Calculated properties

Crystal  Space group  Functional  Remark  Magnetization M [μB/atom]
rhombohedral Cu3Ni5  #166  WC  doubtful  0.21
monoclinic Hf5O18Ra6Ti  #12  DFT (r2SCAN)  -  0.00
Y6Cu2Zn  Immm  DFT (r2SCAN)  -  0.03
ZrFe3  R-3m  DFT (r2SCAN)  -  1.50
tetragonal Ga2MnNi3  #123  DFT (r2SCAN)  -  0.00
rhombohedral GaO8V3Zn2  #148  r2SCAN+U  -  0.00
CaMnO3  Cmcm  DFT (r2SCAN)  -  0.00
cubic GaTi2Zn  #225  DFT (r2SCAN)  -  0.21